At the r²SCAN level, Nb<sub>5</sub>B<sub>3</sub>C [Amm2, orthorhombic] shows a volume of the unit cell of 445.3 Å³ and a number of atoms in the cell of 36. According to r2SCAN+SOC, Ta5VCN5 [P3m1] has a unit-cell volume of 126.4 Å³, a number of atoms in the cell of 12 and a volume per atom of 10.53 Å³. At the PBEsol level, Cd<sub>6</sub>Se<sub>3</sub>STe<sub>2</sub> [C2, monoclinic] shows a volume of the unit cell (Z = 2) of 705.9 Å³. According to rev-vdW-DF2, TeO<sub>2</sub> (tellurium dioxide) [P2<sub>1</sub>2<sub>1</sub>2<sub>1</sub>, orthorhombic] has a unit cell volume (Z = 4) of 181.8 Å³.